{"formula": "Te1 Ti1", "sg": "No. 129", "xc": "r²SCAN+D4", "total magnetic moment [μB/formula unit]": 0.00}
{"formula": "Ir3 Ni1 Sc4", "sg": "No. 139", "xc": "r²SCAN", "total magnetic moment [μB/formula unit]": 0.00}
{"formula": "Fe5 Ni1 Rh6", "sg": "No. 65", "xc": "r²SCAN", "total magnetic moment [μB/formula unit]": 23.91}
{"formula": "Ca1 O11 Ti5", "sg": "No. 62", "xc": "r²SCAN", "total magnetic moment [μB/formula unit]": 0.00}
{"formula": "Mn2 Ni1 Pt6", "sg": "No. 69", "xc": "r²SCAN", "total magnetic moment [μB/formula unit]": 0.00}
{"formula": "C₂H₆TeSBr₄", "sg": "No. 2", "xc": "r²SCAN+rVV10", "total magnetic moment [μB/formula unit]": 0.00}
{"formula": "TlTi2Cl6", "sg": "C2/m", "xc": "r²SCAN+U+rVV10", "total magnetic moment [μB/formula unit]": 3.00}
{"formula": "Ba1 Cu2 Se2", "sg": "No. 62", "xc": "HSE06+D3", "total magnetic moment [μB/formula unit]": 0.00}
{"formula": "Ba1 O4 Zn3", "sg": "No. 140", "xc": "r²SCAN", "total magnetic moment [μB/formula unit]": 0.00}
{"formula": "Au5 In1 Si1", "sg": "No. 123", "xc": "r²SCAN", "total magnetic moment [μB/formula unit]": 0.00}
{"formula": "S1 Sn1", "sg": "No. 11", "xc": "HSE06+D3", "total magnetic moment [μB/formula unit]": 0.00}
{"formula": "MnTi4SnO12", "sg": "Cmmm", "xc": "r²SCAN+U", "total magnetic moment [μB/formula unit]": 0.00}